* P2 Pt2 Sr1 [P4/nmm, No. 129]: r2SCAN real part ε$_1$ of the complex permittivity for 633 nm light -4.9, imaginary relative permittivity (2nk) at 633 nm 12
* La1 Ni1 Sb2 [I4/mmm, No. 139]: r2SCAN real part ε$_1$ of the complex permittivity for 633 nm light 0.32, imaginary relative permittivity (2nk) at 633 nm 12